r2SCAN+rVV10 predicts that SnInPtLi (F$\bar{4}$3m) has a unit cell volume (16 atoms) of 286.2 Å³.
optB86b-vdW predicts that KSb5S8 (Pc) has a cell volume of 1433 Å³ and a number of atoms in the cell of 56.
r²SCAN predicts that NaOH (Pbcm) has a conventional cell volume (Z = 4) of 113.6 Å³ and a volume per atom of 9.470 Å³.
r2SCAN+rVV10 gives C$_5$H$_6$N$_2$O$_4$ (P$\bar{1}$) a cell volume V of 307.7 Å³ and a number of atoms in the cell of 34.